Formula	Space group	Case	Functional	Remark	Highest zone-center phonon frequency [cm⁻¹]
Al4SeS3	Cm	constrained to the Ga4SeS3 lattice	MACE-MPA-0+D3(BJ) (machine-learned potential)	without LO-TO splitting	415
AlCdPt2In2	P-4m2	-	r2SCAN meta-GGA	without LO-TO splitting	228
Sr2CaAsN	P4/mmm	-	r2SCAN+rVV10	without LO-TO splitting	313
CaY2O4	Cmcm	-	r2SCAN meta-GGA	without LO-TO splitting	603